{"compound": "NbW7", "space_group": "P4/mmm, no. 123", "method": "r²SCAN", "unit cell volume (Z = 1) [Å³]": 128.9, "volume per atom [Å³]": 16.11}